Calculated properties

K3NaO10Se4 (Pm, No. 6); r2SCAN meta-GGA (remark: without LO-TO splitting); top optical phonon 885 cm⁻¹
InLiTe2 (Pmc2_1, No. 26); r²SCAN+rVV10 (remark: without LO-TO splitting); top optical phonon 340 cm⁻¹
2H-NiO3Sr; r²SCAN+U (remark: has imaginary modes; without LO-TO splitting); top optical phonon 679 cm⁻¹
AgInPdZn (F-43m, No. 216); PET-OMAD-S (machine-learned potential) (remark: without LO-TO splitting); top optical phonon 161 cm⁻¹
Ag2CaSn3 (P6/mmm, No. 191), lattice parameters set to BaAg2Sn3 values; HSE06 hybrid DFT (remark: without LO-TO splitting); top optical phonon 159 cm⁻¹
Zn3Se2Te (C222); GGA-PBEsol (remark: without LO-TO splitting); top optical phonon 225 cm⁻¹
C2SiZr (P3m1, No. 156), at 10 gigapascals; PET-OMat-S+D3(BJ) (machine-learned potential) (remark: without LO-TO splitting); top optical phonon 831 cm⁻¹
C3Ta2V (P4/nmm, No. 129); GGA-PBEsol (remark: without LO-TO splitting); top optical phonon 751 cm⁻¹
AlB2GaO7Sr (R3, No. 146), biaxially strained by -3% in the (0001) plane; MACE-MPA-0 (machine-learned potential) (remark: without LO-TO splitting); top optical phonon 1273 cm⁻¹